DFT results

crystal, space group, case, functional, remark, result
TiFeAs, P-62m, -, r2SCAN, -, nearest neighbours (Fe–As) 2.40 Å; nearest neighbours (Ti–As) 2.62 Å
ordered Hf₀.₅Zr₀.₅O₂, Pc, "aluminum-on-zirconium substitution adjacent to a scandium-on-hafnium substitution, ordered alloy structure", HSE06, the host may rearrange around Al_Zr–Sc_Hf(0); Al_Zr–Sc_Hf can rearrange into a lower defect, metastable transition level above valence band (+1/0) 0.38 eV; metastable transition level below conduction band (+1/0) 5.20 eV; metastable transition level above valence band (0/-1) 1.71 eV; metastable transition level below conduction band (0/-1) 3.87 eV
InSbO₃, R3̄, -, vdW-DF3-opt2, -, formation energy -1.52 eV per atom
Mg₄CdZnO₆, P3̄m1, -, vdW-DF3-opt2, -, mean electron effective mass 0.37 electron masses
Nb₂WRuC₄, P3m1, -, PET-OMat-S (machine-learned potential), -, lowest optical phonon at the zone centre (negative if imaginary) 90.89 cm⁻¹
δ-Pd₂Al₃, -, "(101̄0) facet, terminated by a half-occupied layer of Al over PdAl", r2SCAN, -, surface energy 1.57 J/m²
SrCoRhAs₂, I4̄m2, -, r2SCAN, "metallic, and in good metals electrons carry most of the heat", bulk over shear modulus 2.12; longitudinal sound speed 4.18 km/s; transverse sound speed 2.25 km/s; mean sound speed 2.51 km/s; Debye temperature 278 K; minimum lattice thermal conductivity 0.67 W/(m K)
KTbTe4, P4/nbm, -, r2SCAN+rVV10, 4f levels left out, energy above hull 0.0 meV/atom; density 5.85 g/cm³; formation energy with spin-orbit coupling -1.100 eV/atom